Mn2CuO5 (space group C2/c) by r2SCAN+U -> magnetization 0.75 T
NpCe2Cs2S6 (space group C2/m) by r2SCAN+rVV10 -> magnetization 0.16 T
Ba3Fe2ZrO9 (space group P-3m1) by r2SCAN+U -> magnetization 0.47 T, spin polarization P at the Fermi energy 88 %
Ba2GaAl3 (space group Pmm2) by r2SCAN meta-GGA -> magnetization 0.005 T, spin polarization P at the Fermi energy 30 %
orthorhombic GdKF4 by r2SCAN meta-GGA -> magnetization 0.95 T
SnGaEuH (space group P3m1) by r2SCAN meta-GGA -> magnetization 0.97 T
SrZn (space group P63/mmc) by r2SCAN+rVV10 -> magnetization 0.011 T, spin polarization P at the Fermi energy -1 %
Al3Zr5S (space group P63/mcm) by r2SCAN meta-GGA -> magnetization 0.015 T, spin polarization P at the Fermi energy 4 %
V3Ca5O12 (space group Pnma) by r2SCAN+U -> magnetization 0.041 T
Mn3NbP6O24 (space group R3) by r2SCAN+U -> magnetization 0.055 T, spin polarization P at the Fermi energy 94 %
PuK3Rb3I8 (space group R-3m) by r2SCAN+U -> magnetization 0.093 T
FeRh2Si (space group I4/mmm) by r2SCAN meta-GGA -> magnetization 0.93 T, spin polarization P at the Fermi energy -15 %